Calculated properties

- triclinic PdYF5 [P-1, no. 2]: r2SCAN mean atoms-in-molecules (AIM) charge on Y 2.43 e, mean atoms-in-molecules (AIM) charge on Pd 1.18 e, mean atoms-in-molecules (AIM) charge on F -0.72 e